With r2SCAN+rVV10, we obtain for glassy 25.6Ga$_{2}$O$_{3}$·24.8In$_{2}$O$_{3}$·49.6ZnO (remark: a learned potential made the glass) a specific heat capacity in the harmonic approximation at 100 K of 0.197 J/g·K, a specific heat capacity in the harmonic approximation at 150 K of 0.284 J/g·K, a specific heat capacity in the harmonic approximation at 200 K of 0.350 J/g·K, a specific heat capacity in the harmonic approximation at 250 K of 0.399 J/g·K, a specific heat capacity in the harmonic approximation at room temperature of 0.434 J/g·K and a specific heat capacity in the harmonic approximation at 400 K of 0.479 J/g·K.
With r2SCAN+rVV10, we obtain for glassy 57HfO$_{2}$·23TiO$_{2}$·20MgO (remark: a learned potential made the glass) a specific heat capacity in the harmonic approximation at 100 K of 0.139 J/g·K, a specific heat capacity in the harmonic approximation at 150 K of 0.215 J/g·K, a specific heat capacity in the harmonic approximation at 200 K of 0.276 J/g·K, a specific heat capacity in the harmonic approximation at 250 K of 0.322 J/g·K, a specific heat capacity in the harmonic approximation at room temperature of 0.355 J/g·K and a specific heat capacity in the harmonic approximation at 400 K of 0.398 J/g·K.
Calculations on amorphous Fe74B16Mo10 with DFT-r2SCAN (remark: a learned potential made the glass) yield a specific heat capacity in the harmonic approximation at 500 K of 0.450 J/g·K and a specific heat capacity in the harmonic approximation at 600 K of 0.457 J/g·K.
Calculations on glassy Si$_{45}$N$_{55}$ (density 2.443 g/cm³) with r2SCAN+rVV10 (remark: a learned potential made the glass) yield a specific heat capacity in the harmonic approximation at 500 K of 0.969 J/g·K and a specific heat capacity in the harmonic approximation at 600 K of 1.03 J/g·K.
Calculations on amorphous Si86Y14 oxynitride with 72% N with r2SCAN+rVV10 (remark: a learned potential made the glass) yield a specific heat capacity in the harmonic approximation at 500 K of 0.829 J/g·K and a specific heat capacity in the harmonic approximation at 600 K of 0.885 J/g·K.
With r2SCAN+rVV10, we obtain for glassy 73.9ZrO$_{2}$·17.4HfO$_{2}$·8.7Y$_{2}$O$_{3}$ (remark: a learned potential made the glass) a specific heat capacity in the harmonic approximation at 500 K of 0.482 J/g·K and a specific heat capacity in the harmonic approximation at 600 K of 0.498 J/g·K.
Calculations on melt-quenched amorphous Ni$_{72}$Pt$_{28}$ with DFT-r2SCAN (remark: a learned potential made the glass) yield a specific heat capacity in the harmonic approximation at 500 K of 0.252 J/g·K and a specific heat capacity in the harmonic approximation at 600 K of 0.253 J/g·K.
With r2SCAN+rVV10, we obtain for glassy 25.2Al$_{2}$O$_{3}$·7.3Nb$_{2}$O$_{5}$·67.5TeO$_{2}$ (remark: a learned potential made the glass) a specific heat capacity in the harmonic approximation at 500 K of 0.542 J/g·K and a specific heat capacity in the harmonic approximation at 600 K of 0.563 J/g·K.
Calculations on glassy 49.1ZrO$_{2}$·13.8La$_{2}$O$_{3}$·25.2SiO$_{2}$·11.9Y$_{2}$O$_{3}$ with r2SCAN+rVV10 (remark: a learned potential made the glass) yield a specific heat capacity in the harmonic approximation at 500 K of 0.525 J/g·K and a specific heat capacity in the harmonic approximation at 600 K of 0.544 J/g·K.
Calculations on amorphous Si91Y9 oxynitride with 17% N with r2SCAN+rVV10 (remark: a learned potential made the glass) yield a specific heat capacity in the harmonic approximation at 100 K of 0.231 J/g·K, a specific heat capacity in the harmonic approximation at 150 K of 0.371 J/g·K, a specific heat capacity in the harmonic approximation at 200 K of 0.490 J/g·K, a specific heat capacity in the harmonic approximation at 250 K of 0.591 J/g·K, a specific heat capacity in the harmonic approximation at room temperature of 0.676 J/g·K and a specific heat capacity in the harmonic approximation at 400 K of 0.804 J/g·K.
Calculations on amorphous Si80Ca20 oxynitride with 44% N with r2SCAN+rVV10 (remark: a learned potential made the glass) yield a specific heat capacity in the harmonic approximation at 100 K of 0.228 J/g·K, a specific heat capacity in the harmonic approximation at 150 K of 0.379 J/g·K, a specific heat capacity in the harmonic approximation at 200 K of 0.508 J/g·K, a specific heat capacity in the harmonic approximation at 250 K of 0.617 J/g·K, a specific heat capacity in the harmonic approximation at room temperature of 0.708 J/g·K and a specific heat capacity in the harmonic approximation at 400 K of 0.843 J/g·K.
With r2SCAN+rVV10, we obtain for glassy 85.1HfO$_{2}$·14.9Sc$_{2}$O$_{3}$ (remark: a learned potential made the glass) a specific heat capacity in the harmonic approximation at 100 K of 0.128 J/g·K, a specific heat capacity in the harmonic approximation at 150 K of 0.194 J/g·K, a specific heat capacity in the harmonic approximation at 200 K of 0.246 J/g·K, a specific heat capacity in the harmonic approximation at 250 K of 0.284 J/g·K, a specific heat capacity in the harmonic approximation at room temperature of 0.312 J/g·K and a specific heat capacity in the harmonic approximation at 400 K of 0.348 J/g·K.